Simulation summary

According to r2SCAN+rVV10, Mo2HgTe4 (P-3m1, No. 164) has a mass per unit volume of 8.12 g/cc, an energy relative to competing phases of 19 meV atom⁻¹ and a cohesive energy of 3.50 eV atom⁻¹. At the r²SCAN level, AgGeSeF (P4/nmm, No. 129) shows a mass per unit volume of 6.567 g/cc, an average nearest-neighbor distance of 2.576 angstrom, a length of lattice vector a of 3.891 angstrom, a cell parameter along the c axis of 9.300 angstrom and an average nearest-neighbor distance at the 4-coordinate Ge site of 2.381 angstrom. According to r²SCAN, Fe4Ni5 (I4/mmm) has a mass per unit volume of 8.53 g/cc. At the r2SCAN+rVV10 level, NbTaGe2As6 (Cm, No. 8) shows a mass per unit volume of 7.09 g/cc, an energy relative to competing phases of 170 meV atom⁻¹, a cohesive energy of 4.37 eV atom⁻¹ and an electronic density of states at the Fermi level N(EF) of 0.15 per eV per atom. According to r2SCAN+rVV10, Cu2NpBr6 (P21/c) has a mass per unit volume of 5.38 g/cc. According to HSE06+D3, HgSb4Te7 (P-3m1, No. 164) has a mass per unit volume of 7.38 g/cc and an energy relative to competing phases of 16 meV atom⁻¹. According to HSE, V8In7PdO32 (P-1, No. 2) has a mass per unit volume of 4.69 g/cc and an energy relative to competing phases of 17 meV atom⁻¹. According to r2SCAN+rVV10, glassy yttrium silicon oxynitride (Y0.71Si0.29O1.525N0.08) (remark: a learned potential made the glass) has a mass density ρm of 4.544 g/cc, a Young modulus of 104.240 GPa, a cation coordination number (mean) of 5.750, a mean bond length ⟨d⟩ of 2.181 angstrom and an E_form of -3.517 eV atom⁻¹. At the r²SCAN level, Ni6SbSe2 (I4mm) shows a mass per unit volume of 8.38 g/cc. According to r²SCAN, VPt2Al3 (P-3m1) has a mass per unit volume of 9.32 g/cc, an energy relative to competing phases of 31 meV atom⁻¹, a cohesive energy of 5.37 eV atom⁻¹ and an electronic density of states at the Fermi level N(EF) of 0.37 per eV per atom. At the HSE level, TaCsF6 (R-3m, No. 166) shows a mass per unit volume of 4.327 g/cc, an average nearest-neighbor distance of 2.089 angstrom, a length of lattice vector a of 5.873 angstrom, a cell parameter along the c axis of 16.49 angstrom and an average nearest-neighbor distance at the 12-coordinate Cs site of 3.366 angstrom. At the r²SCAN level, RuCaSb2Te6 (Pm, No. 6) shows a mass per unit volume of 6.16 g/cc, an energy relative to competing phases of 68 meV atom⁻¹, a cohesive energy of 3.21 eV atom⁻¹ and an electronic density of states at the Fermi level N(EF) of 0.04 per eV per atom. At the r2SCAN+rVV10 level, SrC (C2/m) shows a mass per unit volume of 3.00 g/cc. According to r²SCAN, Nb5B6 (Cmmm, No. 65) has a mass per unit volume of 7.39 g/cc, an energy relative to competing phases of -1 meV atom⁻¹, a cohesive energy of 7.12 eV atom⁻¹ and an electronic density of states at the Fermi level N(EF) of 0.27 per eV per atom. At the r2SCAN+rVV10 level, glassy Se0.56Si0.44 (remark: a learned potential made the glass) shows a dens. of 3.19 g/cc. At the r2SCAN+rVV10 level, Ir2Nb (P4/mcc, No. 124) shows a mass per unit volume of 16.63 g/cc, an energy relative to competing phases of 478 meV atom⁻¹, a cohesive energy of 7.49 eV atom⁻¹ and an electronic density of states at the Fermi level N(EF) of 0.94 per eV per atom. According to r²SCAN, Fe5Nb4MgSb5 (I-4, No. 82) has a mass per unit volume of 7.94 g/cc, an energy relative to competing phases of 113 meV atom⁻¹, a cohesive energy of 4.39 eV atom⁻¹ and an electronic density of states at the Fermi level N(EF) of 0.30 per eV per atom. At the r²SCAN level, CrUO4 (Pbcn) shows a mass per unit volume of 8.04 g/cc, an energy relative to competing phases of -31 meV atom⁻¹ and a cohesive energy of 6.49 eV atom⁻¹. According to r2SCAN+rVV10, glassy S0.58Si0.21Se0.21 (remark: a learned potential made the glass) has a mass density ρm of 2.379 g/cc, a Young modulus of 9.127 GPa, a mean coordination number (MCN) of 2.420, a mean bond length ⟨d⟩ of 2.167 angstrom and an E_form of -0.344 eV atom⁻¹. According to r2SCAN+rVV10, glassy aluminum silicon oxynitride (Al0.58Si0.42O0.909N0.534) (remark: a learned potential made the glass) has a mass density ρm of 2.986 g/cc, a Young modulus of 162.529 GPa, a cation coordination number (mean) of 4.205, a mean bond length ⟨d⟩ of 1.782 angstrom and an E_form of -2.339 eV atom⁻¹. According to r²SCAN, Ir2Ru3V (P1, No. 1) has a mass per unit volume of 15.02 g/cc, an energy relative to competing phases of -3 meV atom⁻¹, a cohesive energy of 6.60 eV atom⁻¹ and an electronic density of states at the Fermi level N(EF) of 0.61 per eV per atom. At the r²SCAN level, Ag2Ti4O9 (C2/m) shows a mass per unit volume of 4.92 g/cc. According to r2SCAN+rVV10, glassy Hf0.52La0.48O1.76 (remark: a learned potential made the glass) has a mass density ρm of 7.703 g/cc, a Young modulus of 98.733 GPa, a cation coordination number (mean) of 6.527, a mean bond length ⟨d⟩ of 2.307 angstrom and an E_form of -3.755 eV atom⁻¹. At the r2SCAN+U level, ZnW2O6 (Cc) shows a mass per unit volume of 8.24 g/cc.